Calculated properties

r²SCAN+rVV10 predicts that amorphous Bi-doped Ta2O5 (17 cation % Bi) (remark: a learned potential made the glass; this method failed its lab check; its conductivities tend to be low) has a harmonic (Allen-Feldman) thermal conductivity at 600 K of 0.746 W/m·K.
r²SCAN+rVV10 predicts that amorphous Si:H (45 at.% H, density 1.650 g/cm³) (remark: a learned potential made the glass; this method failed its lab check; its conductivities tend to be low) has a harmonic (Allen-Feldman) thermal conductivity at 600 K of 0.424 W/m·K.
r²SCAN+rVV10 predicts that amorphous La22.2Sr22.2O55.6 (remark: a learned potential made the glass; this method failed its lab check; its conductivities tend to be low) has a harmonic (Allen-Feldman) thermal conductivity at 100 K of 0.435 W/m·K, a harmonic (Allen-Feldman) thermal conductivity at 150 K of 0.545 W/m·K, a harmonic (Allen-Feldman) thermal conductivity at 200 K of 0.609 W/m·K, a harmonic (Allen-Feldman) thermal conductivity at 250 K of 0.647 W/m·K, a harmonic (Allen-Feldman) thermal conductivity at 400 K of 0.699 W/m·K and a harmonic (Allen-Feldman) thermal conductivity at 500 K of 0.713 W/m·K.
r²SCAN+rVV10 predicts that amorphous In20.1Ge10.6Ga7.2O62.1 (remark: a learned potential made the glass; this method failed its lab check; its conductivities tend to be low) has a harmonic (Allen-Feldman) thermal conductivity at 600 K of 0.809 W/m·K.
r²SCAN+rVV10 predicts that amorphous Sc16.7Ta16.7O66.7 (remark: a learned potential made the glass; this method failed its lab check; its conductivities tend to be low) has a harmonic (Allen-Feldman) thermal conductivity at 100 K of 0.413 W/m·K, a harmonic (Allen-Feldman) thermal conductivity at 150 K of 0.599 W/m·K, a harmonic (Allen-Feldman) thermal conductivity at 200 K of 0.736 W/m·K, a harmonic (Allen-Feldman) thermal conductivity at 250 K of 0.834 W/m·K, a harmonic (Allen-Feldman) thermal conductivity at 400 K of 0.992 W/m·K and a harmonic (Allen-Feldman) thermal conductivity at 500 K of 1.04 W/m·K.
r²SCAN+rVV10 gives amorphous Si33.3Al8.3O16.9N41.4 (remark: a learned potential made the glass; this method failed its lab check; its conductivities tend to be low) a harmonic (Allen-Feldman) thermal conductivity at 600 K of 1.69 W/m·K.
r²SCAN+rVV10 gives amorphous Al51Si37P12 oxide (remark: a learned potential made the glass; this method failed its lab check; its conductivities tend to be low) a harmonic (Allen-Feldman) thermal conductivity at 600 K of 1.20 W/m·K.
r²SCAN+rVV10 predicts that amorphous Si62B31Al7 oxide (remark: a learned potential made the glass; this method failed its lab check; its conductivities tend to be low) has a harmonic (Allen-Feldman) thermal conductivity at 600 K of 0.990 W/m·K.
r²SCAN+rVV10 predicts that amorphous germanium-tellurium-selenium (43 at.% Ge, 17 at.% Te and 40 at.% Se) (remark: a learned potential made the glass; this method failed its lab check; its conductivities tend to be low) has a harmonic (Allen-Feldman) thermal conductivity at 600 K of 0.164 W/m·K.
r²SCAN+rVV10 predicts that amorphous Ge/Zn-doped SnO2 (14 cation % Ge and 6 cation % Zn) (remark: a learned potential made the glass; this method failed its lab check; its conductivities tend to be low) has a harmonic (Allen-Feldman) thermal conductivity at 600 K of 0.881 W/m·K.
r²SCAN+rVV10 predicts that amorphous Si35Ge29Se36 (remark: a learned potential made the glass; this method failed its lab check; its conductivities tend to be low) has a harmonic (Allen-Feldman) thermal conductivity at 100 K of 0.201 W/m·K, a harmonic (Allen-Feldman) thermal conductivity at 150 K of 0.223 W/m·K, a harmonic (Allen-Feldman) thermal conductivity at 200 K of 0.234 W/m·K, a harmonic (Allen-Feldman) thermal conductivity at 250 K of 0.240 W/m·K, a harmonic (Allen-Feldman) thermal conductivity at 400 K of 0.247 W/m·K and a harmonic (Allen-Feldman) thermal conductivity at 500 K of 0.248 W/m·K.
r²SCAN+rVV10 predicts that amorphous germanium-silicon-selenium (5 at.% Ge, 14 at.% Si and 81 at.% Se) (remark: a learned potential made the glass; this method failed its lab check; its conductivities tend to be low) has a harmonic (Allen-Feldman) thermal conductivity at 600 K of 0.126 W/m·K.
r²SCAN+rVV10 predicts that amorphous Ti20.3Al6.2Zr6.2Si1.7O65.6 (remark: a learned potential made the glass; this method failed its lab check; its conductivities tend to be low) has a harmonic (Allen-Feldman) thermal conductivity at 100 K of 0.494 W/m·K, a harmonic (Allen-Feldman) thermal conductivity at 150 K of 0.731 W/m·K, a harmonic (Allen-Feldman) thermal conductivity at 200 K of 0.908 W/m·K, a harmonic (Allen-Feldman) thermal conductivity at 250 K of 1.04 W/m·K, a harmonic (Allen-Feldman) thermal conductivity at 400 K of 1.25 W/m·K and a harmonic (Allen-Feldman) thermal conductivity at 500 K of 1.31 W/m·K.
r²SCAN+rVV10 gives amorphous gallium-arsenic-antimony-selenium (5 at.% Ga, 30 at.% As, 15 at.% Sb and 50 at.% Se) (remark: a learned potential made the glass; this method failed its lab check; its conductivities tend to be low) a harmonic (Allen-Feldman) thermal conductivity at 100 K of 0.137 W/m·K, a harmonic (Allen-Feldman) thermal conductivity at 150 K of 0.145 W/m·K, a harmonic (Allen-Feldman) thermal conductivity at 200 K of 0.149 W/m·K, a harmonic (Allen-Feldman) thermal conductivity at 250 K of 0.151 W/m·K, a harmonic (Allen-Feldman) thermal conductivity at 400 K of 0.153 W/m·K and a harmonic (Allen-Feldman) thermal conductivity at 500 K of 0.153 W/m·K.
r²SCAN+rVV10 predicts that amorphous Zr39Ti35Si26 oxide (remark: a learned potential made the glass; this method failed its lab check; its conductivities tend to be low) has a harmonic (Allen-Feldman) thermal conductivity at 600 K of 1.12 W/m·K.
r²SCAN+rVV10 gives amorphous Ge3Sb2Te6 (remark: a learned potential made the glass; this method failed its lab check; its conductivities tend to be low) a harmonic (Allen-Feldman) thermal conductivity at 600 K of 0.157 W/m·K.
r²SCAN+rVV10 gives amorphous Si23.6La7.1Al4.6O64.7 (remark: a learned potential made the glass; this method failed its lab check; its conductivities tend to be low) a harmonic (Allen-Feldman) thermal conductivity at 100 K of 0.376 W/m·K, a harmonic (Allen-Feldman) thermal conductivity at 150 K of 0.515 W/m·K, a harmonic (Allen-Feldman) thermal conductivity at 200 K of 0.613 W/m·K, a harmonic (Allen-Feldman) thermal conductivity at 250 K of 0.684 W/m·K, a harmonic (Allen-Feldman) thermal conductivity at 400 K of 0.811 W/m·K and a harmonic (Allen-Feldman) thermal conductivity at 500 K of 0.857 W/m·K.
r²SCAN+rVV10 gives amorphous Zr30.9La5.5O50.9N12.7 (remark: a learned potential made the glass; this method failed its lab check; its conductivities tend to be low) a harmonic (Allen-Feldman) thermal conductivity at 600 K of 1.06 W/m·K.
r²SCAN+rVV10 gives amorphous Hf59Al36Zr5 oxide (remark: a learned potential made the glass; this method failed its lab check; its conductivities tend to be low) a harmonic (Allen-Feldman) thermal conductivity at 600 K of 1.05 W/m·K.
r²SCAN+rVV10 gives amorphous AsTe9 (remark: a learned potential made the glass; this method failed its lab check; its conductivities tend to be low) a harmonic (Allen-Feldman) thermal conductivity at 100 K of 0.133 W/m·K, a harmonic (Allen-Feldman) thermal conductivity at 150 K of 0.137 W/m·K, a harmonic (Allen-Feldman) thermal conductivity at 200 K of 0.139 W/m·K, a harmonic (Allen-Feldman) thermal conductivity at 250 K of 0.139 W/m·K, a harmonic (Allen-Feldman) thermal conductivity at 400 K of 0.140 W/m·K and a harmonic (Allen-Feldman) thermal conductivity at 500 K of 0.140 W/m·K.
r²SCAN+rVV10 predicts that amorphous Y19Zr10.8Lu4.5Ti3O62.8 (remark: a learned potential made the glass; this method failed its lab check; its conductivities tend to be low) has a harmonic (Allen-Feldman) thermal conductivity at 100 K of 0.458 W/m·K, a harmonic (Allen-Feldman) thermal conductivity at 150 K of 0.638 W/m·K, a harmonic (Allen-Feldman) thermal conductivity at 200 K of 0.763 W/m·K, a harmonic (Allen-Feldman) thermal conductivity at 250 K of 0.849 W/m·K, a harmonic (Allen-Feldman) thermal conductivity at 400 K of 0.978 W/m·K and a harmonic (Allen-Feldman) thermal conductivity at 500 K of 1.02 W/m·K.
r²SCAN+rVV10 gives amorphous Ti18.1Ta13.1O68.8 (remark: a learned potential made the glass; this method failed its lab check; its conductivities tend to be low) a harmonic (Allen-Feldman) thermal conductivity at 600 K of 1.05 W/m·K.
r²SCAN+rVV10 predicts that amorphous Zr21.3Ba12.4Ti3.7O62.5 (remark: a learned potential made the glass; this method failed its lab check; its conductivities tend to be low) has a harmonic (Allen-Feldman) thermal conductivity at 600 K of 0.768 W/m·K.
r²SCAN+rVV10 predicts that amorphous SiN0.25 (density 2.373 g/cm³) (remark: a learned potential made the glass; this method failed its lab check; its conductivities tend to be low) has a harmonic (Allen-Feldman) thermal conductivity at 600 K of 0.838 W/m·K.
r²SCAN+rVV10 gives amorphous Ge7Se93 (remark: a learned potential made the glass; this method failed its lab check; its conductivities tend to be low) a harmonic (Allen-Feldman) thermal conductivity at 100 K of 0.123 W/m·K, a harmonic (Allen-Feldman) thermal conductivity at 150 K of 0.128 W/m·K, a harmonic (Allen-Feldman) thermal conductivity at 200 K of 0.131 W/m·K, a harmonic (Allen-Feldman) thermal conductivity at 250 K of 0.132 W/m·K, a harmonic (Allen-Feldman) thermal conductivity at 400 K of 0.134 W/m·K and a harmonic (Allen-Feldman) thermal conductivity at 500 K of 0.134 W/m·K.
r²SCAN+rVV10 gives amorphous Si33.4Ca4.1O45.6N16.9 (remark: a learned potential made the glass; this method failed its lab check; its conductivities tend to be low) a harmonic (Allen-Feldman) thermal conductivity at 100 K of 0.429 W/m·K, a harmonic (Allen-Feldman) thermal conductivity at 150 K of 0.626 W/m·K, a harmonic (Allen-Feldman) thermal conductivity at 200 K of 0.768 W/m·K, a harmonic (Allen-Feldman) thermal conductivity at 250 K of 0.873 W/m·K, a harmonic (Allen-Feldman) thermal conductivity at 400 K of 1.06 W/m·K and a harmonic (Allen-Feldman) thermal conductivity at 500 K of 1.13 W/m·K.
r²SCAN+rVV10 predicts that amorphous Al20.2Ge13.7Sr4.2O61.9 (remark: a learned potential made the glass; this method failed its lab check; its conductivities tend to be low) has a harmonic (Allen-Feldman) thermal conductivity at 100 K of 0.422 W/m·K, a harmonic (Allen-Feldman) thermal conductivity at 150 K of 0.592 W/m·K, a harmonic (Allen-Feldman) thermal conductivity at 200 K of 0.711 W/m·K, a harmonic (Allen-Feldman) thermal conductivity at 250 K of 0.798 W/m·K, a harmonic (Allen-Feldman) thermal conductivity at 400 K of 0.942 W/m·K and a harmonic (Allen-Feldman) thermal conductivity at 500 K of 0.989 W/m·K.
r²SCAN+rVV10 predicts that amorphous As18Ge15Se67 (remark: a learned potential made the glass; this method failed its lab check; its conductivities tend to be low) has a harmonic (Allen-Feldman) thermal conductivity at 600 K of 0.143 W/m·K.
r²SCAN+rVV10 gives amorphous Ge15As11Se55S19 (remark: a learned potential made the glass; this method failed its lab check; its conductivities tend to be low) a harmonic (Allen-Feldman) thermal conductivity at 100 K of 0.119 W/m·K, a harmonic (Allen-Feldman) thermal conductivity at 150 K of 0.126 W/m·K, a harmonic (Allen-Feldman) thermal conductivity at 200 K of 0.129 W/m·K, a harmonic (Allen-Feldman) thermal conductivity at 250 K of 0.130 W/m·K, a harmonic (Allen-Feldman) thermal conductivity at 400 K of 0.132 W/m·K and a harmonic (Allen-Feldman) thermal conductivity at 500 K of 0.133 W/m·K.
r²SCAN+rVV10 gives amorphous Hf17.6La7.6Zr6.1Al4.7O60.1N3.8 (remark: a learned potential made the glass; this method failed its lab check; its conductivities tend to be low) a harmonic (Allen-Feldman) thermal conductivity at 600 K of 0.904 W/m·K.
r²SCAN+rVV10 gives amorphous Ti69Nb19Hf12 oxide (remark: a learned potential made the glass; this method failed its lab check; its conductivities tend to be low) a harmonic (Allen-Feldman) thermal conductivity at 600 K of 1.24 W/m·K.
r²SCAN+rVV10 predicts that amorphous Ta18.5Nb7.8Si2.6O71.1 (remark: a learned potential made the glass; this method failed its lab check; its conductivities tend to be low) has a harmonic (Allen-Feldman) thermal conductivity at 600 K of 0.826 W/m·K.